Computed values

r²SCAN+rVV10 predicts that CoNbSe₂ (space group P4̄m2) (ε_biax = +3.6% in the (001) plane, all other strains zero) has a mean in-plane stress, positive in tension of 4.529 GPa.
DFT (PBEsol) predicts that Al substituting for Sn in SnSe (space group I4/m) (1 in 12) has a substitution energy of -0.19 eV.
r2SCAN meta-GGA predicts that In₂CaF₈ (space group C2/m) has an electrons per atom (filled shells, In 5s) of 0.4, a band centre from the valence band top (filled shells, In 5s) of -4.41 eV, an electrons per atom (filled shells, In 5p) of 0.5, a band centre from the valence band top (filled shells, In 5p) of -2.85 eV, an electrons per atom (filled shells, F 2p) of 5.7 and a band centre from the valence band top (filled shells, F 2p) of -1.63 eV.
r2SCAN meta-GGA predicts that low-cristobalite gallium(III) phosphate has a strongest infrared line of 1057 cm-1, a strongest infrared line's intensity of 1025 km/mol, a total infrared intensity of 4047 km/mol and a highest polar longitudinal frequency of 1209 cm-1.